Calculated properties

formula & space group & case & theory & result \\
\hline
delafossite YCuO$_2$ & R$\bar{3}$m & - & r²SCAN & electron effective mass for density of states calculations 1.6 m0; conduction-band effective DOS at 300 K 5.3e+19 cm⁻³; gap to the next-higher conduction band 1.64 eV; effective mass of holes 3.2 m0; density-of-states mass m$_d$* for holes 13 m0; effective density of states at the valence band edge at 300 K 1.2e+21 cm⁻³ \\
NaAuP & C2/m & - & r²SCAN & interband imaginary permittivity ε″ at 3 eV 9.4; interband imaginary permittivity ε″ at 5 eV 8.1 \\
Yb$_5$Pb$_3$ & P6$_3$/mcm & - & r²SCAN & 5d-projected local density of states at the Fermi level per eV per ytterbium atom 0.34; 4f-projected local density of states at the Fermi level per eV per ytterbium atom 3.03; 6s-projected local density of states at the Fermi level per eV per lead atom 0.007; 6p-projected local density of states at the Fermi level per eV per lead atom 0.51 \\
NaYbP$_2$O$_7$ & P2$_1$/c & - & r2SCAN shifted to the HSE06 gap & direct absorption onset at α = 1 μm⁻¹ 5.05 eV; calculated absorption threshold measured from the band-gap energy 0.04 eV; direct absorption onset at α = 10 μm⁻¹ 11.34 eV; direct-transition absorption coefficient α(589 nm) 0.00 per μm; η$_{max}$ of an ideal 0.5 μm thick solar cell (direct transitions only) 0.0 % \\
LiBa$_4$Pu$_3$O$_{12}$ & C2/m & - & r2SCAN shifted to the HSE06 gap & refractive index at 589 nm nearly normal to the ab plane 2.08; refractive index for 589 nm light polarised parallel to the b-axis 2.09; refractive index at 589 nm for light polarized at 6° to a 2.17 \\
HfN & P6$_3$/mmc & wavelength: 633, thickness: 10 & GGA-PBEsol & polarised reflectance contrast ΔR at 633 nm 14 points; ⟨σ$_{abs}$⟩/V over the 400–700 nm band for a small sphere in H₂O 43.4 μm² per μm³; ⟨σ$_{abs}$⟩/V over the 700–1350 nm band for a small sphere in H₂O 2.6 μm² per μm³; mean imaginary relative permittivity ε″ due to interband transitions in the 800–2500 nm range 67.5 \\
Ba$_2$Zn$_2$Al$_3$ & C2/m & - & r²SCAN & absorption cross section per unit volume of a small sphere in water from 400 to 700 nm 17 μm²/μm³; absorption cross section per unit volume of a small sphere in water from 700 to 1350 nm 6.2 μm²/μm³ \\
cubic CrN(100) on top of orthorhombic YCuS$_2$(100) & - & - & r2SCAN+rVV10 with HSE06 band edges & valence band offset E$_v$(CrN) − E$_v$(YCuS$_2$) 0.07 eV; conduction band offset E$_c$(CrN) − E$_c$(YCuS$_2$) -0.96 eV \\
junction between GaAs and In$_{0.3125}$Al$_{0.6875}$As$_{0.1875}$P$_{0.8125}$ on a (001) GaAs substrate & - & - & HSE06 + spin-orbit coupling & conduction band offset E$_c$(In$_{0.3125}$Al$_{0.6875}$As$_{0.1875}$P$_{0.8125}$) − E$_c$(GaAs) 0.068 eV; valence band offset E$_v$(GaAs) − E$_v$(In$_{0.3125}$Al$_{0.6875}$As$_{0.1875}$P$_{0.8125}$) 0.691 eV; calculated band gap E$_g$ of GaAs 1.304 eV; calculated band gap E$_g$ of In$_{0.3125}$Al$_{0.6875}$As$_{0.1875}$P$_{0.8125}$ 2.064 eV \\
KAlW2O8 & P-3m1 & - & r²SCAN & average Bader volume per K atom 18.8 Å3; average Bader volume per Al atom 3.2 Å3; average Bader volume per W atom 11.8 Å3; average Bader volume per O atom 17.3 Å3 \\
AlGeTe$_3$ & P$\bar{3}$1m & - & rVV10 & elastic stiffness constant C$_{33}$ 32.50 GPa; elastic stiffness constant C$_{44}$ 6.29 GPa; Poisson's ratio (Voigt–Reuss–Hill average) 0.286 \\
ScSiSe$_3$ & R$\bar{3}$ & - & GLLB-SC & calculated E$_{gap}$ 2.47 eV \\
ThNBr & P4/nmm & electrons & HSE06 + spin-orbit coupling & maximum S²σ/τ at 300 K 3.3 ×10¹⁰ W/(m K² s); maximum S²σ/τ at 600 K 9.4 ×10¹⁰ W/(m K² s); maximum S²σ/τ at 900 K 16 ×10¹⁰ W/(m K² s) \\
NbPt$_2$Cu & P4/mmm & - & HSE06 & lowest optical-branch frequency at the BZ center (negative for an imaginary mode) 68.99 cm-1 \\
laurionite-type Ba(OH)I & - & F at the O position, in the growth regime where the defect forms most readily & r2SCAN+rVV10 with HSE06 band edges & energy of defect formation with the Fermi level at the gap centre 2.49 eV \\
LaCu$_2$InO$_4$ & P$\bar{3}$m1 & (0001) in-plane biaxial strain of -3% & r2SCAN+rVV10 & strain energy 14.43 meV atom⁻¹; mean biaxial stress (tension positive) -4.982 GPa \\